Within DFT-HSE06, a (1 1 0)-oriented surface of HgPb2O2Cl2 (C2/m, No. 12) (t_film = 7.3 Å) is found to have a computed band gap of 4.08 eV.